Computed values

[DFT (r2SCAN)] tantalum rhenium silicide Ta4ReSi3 (I4/mcm): pressure coefficient dν/dP of the highest optical mode at Γ = 3.13 cm⁻¹ per GPa, −∂ln ω/∂ln V of the highest-frequency phonon at Γ = 1.59, pressure slope dν/dP of the highest-wavenumber Raman band = 3.13 cm⁻¹ per GPa, γ_min for Γ-point modes with ω > 50 cm⁻¹ = 1.40, bulk modulus from hydrostatic compression = 244 GPa, highest zone-centre vibrational wavenumber excluding the longitudinal-optical (LO) shift = 479 cm-1